First-principles data

According to DFT-r2SCAN, Ac6Sr2O11 [R-3m] has an atomic volume of 18.3 Å³ per atom.